Calculated properties

r2SCAN + spin-orbit coupling run on triclinic Mo3Te2Se7Br10 [P-1, No. 2] finished: SOC-induced valence-band spin splitting = 0.00 meV, linear-in-k valence-band spin-splitting parameter = 0.00 eV Å, conduction-band spin splitting Δ_c = 0.00 meV, conduction-band spin-splitting constant α = 0.00 eV Å
r2SCAN + spin-orbit coupling run on trigonal Tl3ScAs2O8 [P-3m1, No. 164] finished: SOC-induced valence-band spin splitting = 0.00 meV, linear-in-k valence-band spin-splitting parameter = 0.00 eV Å, conduction-band spin splitting Δ_c = 0.00 meV, conduction-band spin-splitting constant α = 0.00 eV Å
r2SCAN + spin-orbit coupling run on rhombohedral Li7N2I [R3m, No. 160] finished: SOC-induced valence-band spin splitting = 12 meV, conduction-band spin splitting Δ_c = 0.00 meV
r2SCAN + spin-orbit coupling run on tetragonal HfBaS3 [P4/mbm, No. 127] finished: SOC-induced valence-band spin splitting = 0.00 meV, linear-in-k valence-band spin-splitting parameter = 0.00 eV Å, conduction-band spin splitting Δ_c = 0.00 meV, conduction-band spin-splitting constant α = 0.00 eV Å